1. NbCo2Cu3Al2 (P3m1): r²SCAN unit cell volume 104.7 Å³, number of atoms in the cell 8
2. Sn3O4 (Pbam, No. 55): PET-OMAD-S (machine-learned potential) unit cell volume 216.8 Å³, number of formula units Z 2, volume per atom 15.49 Å³
3. CsKS2H2 (Pm, No. 6): r2SCAN+rVV10 unit cell volume (6 atoms) 160.3 Å³
4. BeSO4 (I-4): LAK unit cell volume 137.8 Å³, number of formula units Z 2, volume per atom 11.48 Å³